Y2Fe14BN0.317 (P42/mnm, 16k1 site, for Fe, 300 K) was studied experimentally, and its ordered moment equals 1.3 μB.